Computed values

crystal & space group & method & result \\
\hline
NbTe$_{3}$ & P2$_{1}$/m & r2SCAN+rVV10 & cell volume V (Z = 2) 218.9 Å³ \\
Ca3SbCl9 & Pm-3m & r2SCAN+rVV10 & cell volume V 310.3 Å³; number of formula units Z 1 \\
MnCuGe & Pnma & r²SCAN & cell volume V (12 atoms) 169.8 Å³ \\
SrNiGe & P4/nmm & MACE-MPA-0 (machine-learned potential) & cell volume V 135.6 Å³; number of formula units Z 2 \\
Cu$_{3}$Sn & Pm-3m & vdW-DF3-opt1 & cell volume V (4 atoms) 55.91 Å³ \\
Ba$_{3}$SrTe$_{4}$ & Pm-3m & PBEsol & cell volume V 324.4 Å³; number of formula units Z 1; volume per atom 40.55 Å³ \\
IrB & P4/nmm & PET-OMAD-S (machine-learned potential) & cell volume V 42.19 Å³; number of atoms in the cell 4 \\
As & P2/m & PBEsol & cell volume V (16 atoms) 336.6 Å³; volume per atom 21.04 Å³ \\